| Compound | Symmetry | Theory | Remark | Result |
|---|---|---|---|---|
| ordered BeGeP0.5Sb0.5As | C2, No. 5 | DFT-LDA | doubtful: the gap is so narrow that the bands may be inverted | hole effective mass (harmonic mean over directions) 0.154 m₀ |
| ordered Rb0.5K0.5LiSe | P4mm, No. 99 | PBEsol+D3(BJ) | - | hole effective mass (harmonic mean over directions) 0.859 m₀; modulus of rigidity (Hill average) 15.37 GPa; VRH-averaged elastic modulus E 39.28 GPa; C11 57.65 GPa; C12 10.53 GPa |